Na₉Tl₃NiCo₇W₆O₃₂ in Cm, monoclinic by r2SCAN+U -> ρ 5.85 g/cm³, formation energy with respect to competing phases 48 meV per atom
KTlAs₂O₇ in P1, triclinic by r²SCAN -> average volume of potassium atoms by Bader partitioning 20.8 Å^3, average volume of thallium atoms by Bader partitioning 15.3 Å^3, average volume of arsenic atoms by Bader partitioning 8.0 Å^3, average volume of oxygen atoms by Bader partitioning 16.6 Å^3
Cs₂CeHoSe₄ in P3̄m1, trigonal by r2SCAN+rVV10 shifted to the HSE06 gap -> real part of the refractive index at 589 nm with the electric field perpendicular to c 2.18, n_c(589 nm) 2.10
VTaMoRu in P4mm, tetragonal by PBEsol -> lowest zone-centre optic mode frequency (negative when imaginary) 126.6 1/cm, phonon-induced electrical resistivity parallel to the basal plane at 300 K 12.59 uOhm cm, c-axis electron-phonon resistivity at 300 K 13.59 uOhm cm, electron-phonon coupling constant λ 0.269, electronic mean free path at T = 300 K 14.31 nm
Rb₂UI₂Cl₄ in I4/mmm, tetragonal by HSE06 -> calculated energy gap 3.13 eV
TiCoNiCu in F4̄3m, cubic by r²SCAN -> maximum spin moment within an atomic sphere 1.30 Bohr magnetons
C₂₂H₂₆CuF₆N₆O₂Si in P1̄, triclinic by r2SCAN+rVV10 -> principal EFG component V_zz at the Cu site -9.72 ×10²¹ V/m², Cu-site field-gradient asymmetry parameter 0.21, absolute value of eQV_zz/h at the copper nucleus 51.7 MHz, frequency of the uppermost Cu NQR line 26.0 MHz, principal EFG component V_zz at the Si site -1.11 ×10²¹ V/m², Si-site field-gradient asymmetry parameter 0.26
Sr5Ir4As4Br2F4 in I4/mmm by r²SCAN -> shear modulus of elasticity 36 GPa, elastic modulus (E) 89 GPa
Ti2VC2 in C2/m, (001) surface, 5.5 Å film by HSE06 -> calculated energy gap 0.00 eV
Mg₃P₂O₈ (011) with a hafnium dodecaboride (110) overlayer by r2SCAN+rVV10 (remark: this method failed a lab check: work of separation) -> W_sep 0.82 J/m²
CaMn₂P₂ in P3̄m1, trigonal, +1.5% [0001] uniaxial strain, lateral dimensions fixed by r²SCAN -> lowest zone-centre optic mode frequency (negative when imaginary) 129.8 1/cm
CdAl2O4 in P-42m by B3LYP -> calculated direct band gap 4.393 eV, VRH shear modulus G 45.85 GPa, Hill-averaged Young's modulus 120.9 GPa, elastic modulus C11 146.6 GPa, elastic modulus C12 107.5 GPa, elastic modulus C13 77.44 GPa
interface between trinickel silicide and diamond (100) by r2SCAN with HSE06 band edges (remark: this method failed its lab check) -> E_c − E_F at the interface 4.44 eV, E_F − E_v at the interface 0.86 eV
TaAsPCl₁₃ in Cmc2₁, orthorhombic by r2SCAN+rVV10 -> absolute value of eQV_zz/h at the arsenic nucleus 132 MHz, frequency of the uppermost As NQR line 66.0 MHz, principal EFG component V_zz at the P site -0.31 ×10²¹ V/m², P-site field-gradient asymmetry parameter 0.70
NaTlMgCl₆ in P3̄1c, trigonal by r2SCAN+rVV10 -> electron effective mass m_n* (density of states) 1.2 m_0, effective density of states in the conduction band at 300 K 3.2e+19 cm^-3, energy offset of the second conduction band from the first 0.03 eV, effective mass of a hole (m*_h) 7.1 m_0, m_h* (DOS) 22 m_0, valence band effective density of states N_v at 300 K 2.6e+21 cm^-3
SmCuP₂ in I4/mmm, tetragonal by HSE06 -> undoped Seebeck coefficient at 300 K 0 uV/K, undoped Seebeck coefficient at 600 K -3 uV/K, undoped Seebeck coefficient at 900 K -7 uV/K
C₇H₄N₂O₂Se in P2₁, monoclinic by HSE06 -> calculated energy gap 2.96 eV
ZrTi3Sb2As2 in P3m1, 121Sb Mössbauer spectrum by r²SCAN -> site-averaged isomer shift δ_IS (rel. to InSb) 1.14 mm/s
Ga₄SiC₄ in P6₃mc, hexagonal by TASK -> electron effective mass m* 0.28 m_0
ZrCuZn₅ in P4/mmm, tetragonal by r²SCAN -> principal EFG component V_zz at the Zr site -0.11 ×10²¹ V/m², Zr-site field-gradient asymmetry parameter 0.00, absolute value of eQV_zz/h at the zirconium nucleus 0.460 MHz, frequency of the uppermost Zr NQR line 0.138 MHz, principal EFG component V_zz at the Cu site -2.08 ×10²¹ V/m², Cu-site field-gradient asymmetry parameter 0.00
BaFe3(CO3)4 in R3 by r2SCAN+U -> ΔE_hull 46 meV per atom, ρ 3.99 g/cm³
tungsten carbide (101̄0) with a cubic tantalum nitride (100) overlayer, lattice match 2 by r2SCAN+rVV10 -> W_sep 4.31 J/m², shortest interatomic distance across the interface 2.03 Å, work function of the film minus that of the substrate -2.39 eV
Ba₂LaTeO₆ in I4/m, tetragonal by r²SCAN -> magnetic moment 0.05 μB/atom
Na₂ErYTe₄ in P2/m, monoclinic by r2SCAN+rVV10 -> principal EFG component V_zz at the Y site -0.24 ×10²¹ V/m², Y-site field-gradient asymmetry parameter 0.42
TiAs in P-6m2 by HSE06 -> lowest zone-centre optic mode frequency (negative when imaginary) 255.1 1/cm
ordered NbMoSe₂.₅Te₁.₅ in P3m1, trigonal by mTASK -> calculated energy gap 0.00 eV
YAg2Si2 in I4/mmm by HISS -> elastic modulus C33 182.4 GPa, elastic modulus C44 76.05 GPa, Poisson's ratio (Hill) 0.258, longitudinal acoustic velocity (polycrystalline average) 5.324 km/s, transverse wave speed c_T in a polycrystalline solid 3.039 km/s, elastic-constant Debye temperature T_D 381.3 K
Sr₂Cu₂ZnO₂Se₂ in I4/mmm, tetragonal by r²SCAN -> ΔE_hull 20 meV per atom, cohesive energy (E_coh) 4.23 eV atom⁻¹, ρ 6.12 g/cm³
Ti₂Ta₂In in I4/mmm, tetragonal, wavelength: 555, thickness: 200 by PBEsol, for the best-conducting or the mean polarisation (remark: above a zero of ε1 at 0.98 eV that is too damped to count) -> lowest plasmon excitation energy (polarization-averaged or polarized along the best-conducting direction) 18.27 eV
ordered Mg₀.₅Zn₀.₅Se in Cm, monoclinic, V_Se, Wyckoff 2a (0.93, 0, 0.32), at the chemical potential limit that most favors the defect by r2SCAN+rVV10 with HSE06 band edges -> defect formation energy at mid-gap 2.22 eV
Y5MgAl3 in P63/mcm by r²SCAN -> enthalpy of formation -0.34 eV atom⁻¹
Mg₂O(SO₄) in C2/m, monoclinic by r²SCAN -> electron effective mass m* 0.51 m_0